When rhombohedral Ga4AlAs5 (R3m, rhombohedral) is calculated with a photovoltaic cell's simulation (drift-diffusion, with HSE06's gap and AMSET on r2SCAN's bands), the solar cell efficiency is 19.6 %, the fill factor under solar illumination is 79 %, the Isc per watt of incident sunlight is 307 mA/W and the PV cell open circuit voltage under solar irradiation is 0.80 V.